| Compound | Symmetry | Functional | Remark | Total spin moment [μB/formula unit] |
|---|---|---|---|---|
| NbMoPS₂ | No. 62 | r2SCAN | - | 0.00 |
| Ba₂SbVO₆ | No. 6 | r2SCAN | another spin order may be lower | 0.75 |
| FeCo2Rh | I-4m2 | r2SCAN | another spin order may be lower | 7.64 |
| iron gold chloride (FeAuCl₅) | No. 2 | r2SCAN+U+rVV10 | - | 0.00 |
| KLi3In4Te8 | P-4 | r2SCAN+rVV10 | - | 0.00 |
| YMn₂Ga₂ intermetallic | No. 129 | PBEsol | another spin order may be lower | 5.73 |
| Sc4Fe3Pd | Cmmm | r2SCAN | another spin order may be lower | 4.60 |
| BaSn₃ intermetallic | No. 194 | r2SCAN+rVV10 | - | 0.00 |